DFT results

Task: estimate the HSE06 result for ordered Ga0.125Al0.875N [Cm, No. 8].
Answer: electron complexity factor (HSE06) 1, minimum eigenvalue of the electron effective mass tensor at the HSE06 level 0.30 mₑ, largest principal electron effective mass (HSE06) 0.31 mₑ, smallest HSE06 direct gap between the first and second conduction bands near the band edge 0.91 eV, assured n-type complexity factor calculated with the HSE06 hybrid functional 1 and assured electron DOS mass m_de calculated with the HSE06 hybrid functional 0.30 mₑ